| formula | symmetry | functional | result |
|---|---|---|---|
| ordered Ga0.2Al0.8As | I-4m2 | MACE-MPA-0 (machine-learned potential) | unit cell volume (20 atoms) 468.9 Å³ |
| H2NiO2 | P-3m1 | r2SCAN+rVV10 | unit cell volume (Z = 1) 37.18 Å³ |
| MgGe(BO3)2 | R-3 | r2SCAN+U | unit cell volume (hexagonal axes) 261.0 Å³; number of atoms in the cell 30 |
| niobium gold carbide (Nb2AuC) | R-3m | DFT-LDA | unit cell volume (hexagonal axes, 12 atoms) 173.0 Å³ |
| In6GaAsP2Sb4 | Cm | r2SCAN meta-GGA | unit cell volume (28 atoms) 849.5 Å³ |
| Ba-Cu-Al compound BaCu2Al | P6_3/mmc | r2SCAN meta-GGA | unit cell volume (8 atoms) 183.7 Å³; volume per atom 22.96 Å³ |
| strontium cobalt phosphide (SrCo2P2) | I4/mmm | DFT (PBEsol) | unit cell volume (10 atoms) 159.0 Å³ |
| strontium copper germanide (SrCuGe) | P6_3/mmc | r2SCAN meta-GGA | unit cell volume 140.2 Å³; number of atoms in the cell 6; volume per atom 23.37 Å³ |